Calculated properties

| Crystal | Symmetry | Method | Result |
|---|---|---|---|
| ZrTaGe2 | P4/mmm | r2SCAN | density of states within about 0.2 eV of the Fermi energy 0.497 states/eV per atom; Fermi velocity averaged over the Fermi surface 4.896 10⁵ m/s; Hill shear modulus 66.55 GPa; VRH-averaged elastic modulus E 171.9 GPa; elastic stiffness constant C<sub>11</sub> 220.9 GPa; elastic stiffness constant C<sub>12</sub> 145.5 GPa |
| ScNi2In | Fm-3m | LDA | density of states within about 0.2 eV of the Fermi energy 0.585 states/eV per atom; Fermi velocity averaged over the Fermi surface 5.020 10⁵ m/s |
| ordered In<sub>0.5</sub>Al<sub>0.5</sub>P | R-3m, No. 166 | r2SCAN | density of states within about 0.2 eV of the Fermi energy 0.424 states/eV per atom; Fermi velocity averaged over the Fermi surface 5.634 10⁵ m/s; isotropically averaged Drude plasma energy 5.081 eV; intraband plasma energy for polarisation parallel to the basal plane 4.754 eV; free-carrier plasma energy in the c direction 5.678 eV; direction-averaged ρλ 13.30 10⁻¹⁶ Ω m² |
| WMoN | R3m, No. 160 | LDA | density of states within about 0.2 eV of the Fermi energy 0.536 states/eV per atom; Fermi velocity averaged over the Fermi surface 4.178 10⁵ m/s |